Simulation summary

Be2 Mn1 Nb1 in R-3m, j: 0.38, double counting: fixed, bands: r2scan, kelvin: 600 by r2SCAN+DMFT at 600 K with J = 0.38 eV and a fixed double counting -> magnetic ions' share of the states at the poorer edge of the gap by DMFT, taken as 0 if there is no gap or a wide band sets it 0.00 %
Ag1 Ge4 La2 Pt3 in C222, substitutional Zn on the Ge site (site 3 of 3), 1 in 12 by optB88-vdW (remark: doubtful: it includes the strain energy of another functional's geometry) -> substitution energy 0.46 eV
Ga2 O6 Sr3 in I4/mmm, (0 0 1) face by r2SCAN+rVV10 -> surface energy 0.90 J/m2
Hf1 Nb1 O12 P3 in R3c by r2SCAN shifted to the HSE06 gap -> refractive index at long wavelengths 1.72, electronic permittivity 2.97, refractive index at 589 nm 1.76, birefringence at long wavelengths 0.011, birefringence at 589 nm 0.013, Abbe number 29
CrO3 in Ama2, Cr vacancy by r2SCAN+rVV10 with HSE06 band edges -> transition level above valence band (+1/0) 1.18 eV, transition level below conduction band (+1/0) 2.23 eV, transition level above valence band (0/-1) 2.25 eV, transition level below conduction band (0/-1) 1.16 eV, transition level above valence band (-1/-2) 2.77 eV, transition level below conduction band (-1/-2) 0.64 eV
Co7 Mn1 in P-6m2 by PBEsol+SOC (remark: doubtful) -> computed band gap 0.00 eV
YBrClI in P-1 by MS1 -> computed band gap 3.07 eV
C1 Si5 in I-4m2 by r2SCAN -> lattice constant a 3.579 Å, lattice constant c 15.42 Å, density 2.563 g/cm³, mean distance to the nearest neighbour 2.167 Å, shortest distance from Si to its first shell of neighbours 2.049 Å, longest distance from Si to its first shell of neighbours 2.294 Å
C1 N1 Th1 in C2/m by r2SCAN -> distance to the next valence band 1.10 eV
Ca2 Ge3 Pt1 in P6/mmm by r2SCAN -> absorption of a small sphere in water (400 to 700 nm) 11 μm²/μm³, absorption of a small sphere in water (700 to 1350 nm) 10 μm²/μm³
junction between AlAs1−xSbx (x = 0.1875) and AlAs1−xSbx (x = 0.0625) grown on GaAs(001) by HSE06 + SOC -> electron barrier from the first layer into the second -0.006 eV, hole barrier from the first layer into the second 0.249 eV, computed first layer's gap 1.535 eV, computed second layer's gap 1.778 eV
ordered CaGa1.5Al0.5 in Cm by PBEsol -> lowest optical phonon at the zone centre (negative if imaginary) 100.5 cm⁻¹
Zr4V4Al3Ga in Amm2 by PBEsol -> energy of formation -0.26 eV/atom
TiPdTe4 in P-3m1, Zr substituting for Ti, 1 in 4 by vdW-DF2 -> density of states within about 0.4 eV of the Fermi level 0.638 states/eV per atom
B1 Hf2 Ir6 in Fm-3m by r2SCAN -> colour CIELAB (L*) 75, colour CIELAB (a*) -1, colour CIELAB (b*) -1, colour CIELAB (C*) 1
Lu1 O3 Y1 in C2, (1 1 0) face, outermost layer Lu3O3, subsurface YO3 and, on the other side, outermost layer O, subsurface YO, O and Y2O by r2SCAN -> mean surface energy 1.40 J/m², filled surface states above valence top 0.30 eV, empty surface states below conduction bottom 0.75 eV, mean tensile surface stress averaged over directions 0.4 N/m
Ac2 Ir1 in Pnma, (1 0 1) face by r2SCAN -> surface energy 0.49 J/m2
calcium orthostannate in Pbam, neutral missing Sn atom, Sn-rich by r2SCAN -> change of net moment 0.0 μB
In6 O12 W1 in R-3, +3.6% shear strain between [1-100] and [0001] by PBE0@PBE -> computed smallest direct gap 4.373 eV
Cs2 Hg1 P2 Rb2 in R-3m by r2SCAN -> mean electron mass 0.30 m_e
B1 Cr1 N1 O1 in Pmc2_1 by r2SCAN (remark: without LO-TO splitting) -> top optical phonon 1074 cm-1
MgB in Fmmm by r2SCAN -> interband ε2 (3 eV) 19, interband ε2 (5 eV) 1.7
magnesium orthotitanate in P4_122, missing Ti atom by r2SCAN with HSE06 band edges (remark: further charges may be stable) -> transition level above valence band (+1/0) 1.48 eV, transition level below conduction band (+1/0) 3.75 eV, transition level above valence band (0/-1) 1.99 eV, transition level below conduction band (0/-1) 3.24 eV, transition level above valence band (-1/-2) 2.07 eV, transition level below conduction band (-1/-2) 3.16 eV
WMoGe4 in Cmmm by PBEsol -> volume 14.9 Å³/atom